DFT results

According to PET-OMAD-S (machine-learned potential), TaSiC2 (P63mc) has a unit-cell volume (8 atoms) of 97.76 Å³. According to vdW-DF2, monoclinic Nb<sub>2</sub>PtCu (C2/m) has a unit-cell volume of 136.3 Å³, a number of formula units Z of 2 and a volume per atom of 17.03 Å³.